Calculated properties

- Fe5GaAl2 in I4/mmm, no spin: r2SCAN ρ 7.52 g/cc, cohesion energy 3.92 eV/atom, N(EF) 1.753 per eV per atom
- lanthanum heptatantalate (LaTa7O19) in P-6c2, O 1s core level, reference: IrO2, in space group 136: r2SCAN binding energy with respect to the top of the valence band 527.91 eV, XPS chemical shift -2.09 eV, initial-state contribution to the core-level shift -3.49 eV, screening contribution to the core-level shift 1.39 eV
- PtRhSe4 in P2/m: r2SCAN+rVV10 stiffness matrix element C11 69.7 GPa, stiffness matrix element C12 35.8 GPa, stiffness matrix element C13 35.4 GPa, stiffness matrix element C22 171 GPa, stiffness matrix element C23 67.1 GPa, stiffness matrix element C33 169 GPa
- cryolite-type sodium aluminum hexahydride, electrons: r2SCAN+SOC peak thermoelectric power factor per relaxation time at 600 K for a thermopower magnitude of 100 μV/K or more 7.4 ×10¹⁰ W/(m K² s), peak thermoelectric power factor per relaxation time at 900 K for a thermopower magnitude of 100 μV/K or more 17 ×10¹⁰ W/(m K² s)
- Y4Ga2O in Cmce: r2SCAN average volume per atom 23.1 Å3/atom
- R-3m LaCuO2(01-12) on F-43m CdS(100): r2SCAN+rVV10 ideal work of separation 0.819 J m⁻², minimum distance across the interface d_min 2.25 angstrom, interface dipole Δ -0.985 eV
- WIr2Pt in Ama2: r2SCAN Ir–Ir nearest-neighbor distance 2.70 angstrom, nearest-neighbour bond length d(Ir–Pt) 2.71 angstrom, nearest-neighbour bond length d(W–Ir) 2.72 angstrom
- wurtzite aluminum antimonide: HSE06+D3 total magnetic moment per atom 0.00 μB per atom
- ScTiP in P4/nmm: r2SCAN perceptual lightness L* 72, a* -1, CIELAB b* 4, colour coordinate C* (CIELAB) 4
- C8H12MnN10O2(010) surface in Cc, H-terminated, with H, H, H, 2 C, NH, N (out of ON2), C, C, H, N, ON (out of ON2), N, Mn and H beneath, from the bulk band edges: HSE06 surface ionisation energy 5.43 eV
- FeSbSe in P2_1/c, -1.2% isotropic strain within the (001) plane: PET-OMat-S (machine-learned potential) average volume per atom 17.8 Å3/atom
- AgCl (110) [Fm-3m]/LaCrO3 (100) [Pnma] junction: r2SCAN+rVV10 with HSE06 band edges valence band offset Ev(AgCl) − Ev(LaCrO3) -0.678 eV, conduction band offset Ec(AgCl) − Ec(LaCrO3) -2.73 eV
- LiIrSn4 in I4/mcm: r2SCAN+SOC (remark: The undoped crystal's own electrons and holes change the coefficient by 10 μV/K or more up to 10²¹ per cm³ at 300 K, up to 10²¹ at 600 K and up to 10²¹ at 900 K, and the second set's often at heavier doping and lower temperature too. Those values, of which some even have their sign reversed, hang on the overlap, and on giving electrons and holes the same relaxation time. HSE06 gives these bands no gap) intrinsic thermopower at 300 K -21 μV K⁻¹, intrinsic thermopower at 600 K -19 μV K⁻¹, intrinsic thermopower at 900 K -14 μV K⁻¹
- Sr4Ti5Si4O22(001) surface in C2/m, terminated by 2 O, with Ti4O4 beneath, from the bulk band edges: r2SCAN CBM depth below vacuum 6.08 eV
- baddeleyite-type hafnium oxide, complex of C incorporated on the O sublattice and Ca incorporated on the Hf sublattice: r2SCAN ΔE relative to the closest pair (lowest found, q = -4, d = 3.84 Å) -0.93 eV, ΔE relative to the closest pair (lowest found, q = -4, d = 4.02 Å) -0.84 eV, ΔE relative to the closest pair (lowest found, q = -4, d = 4.24 Å) -0.85 eV, ΔE relative to the closest pair (lowest found, q = -4, d = 4.36 Å) -0.93 eV, ΔE relative to the closest pair (lowest found, q = -4, d = 4.45 Å) -0.84 eV, ΔE relative to the closest pair (lowest found, q = -4, d = 4.49 Å) -0.63 eV
- Ra3Y2Cu2PtO10 in C2/m: HSE06 computed direct band gap 3.41 eV, computed E_gap with SO coupling 3.30 eV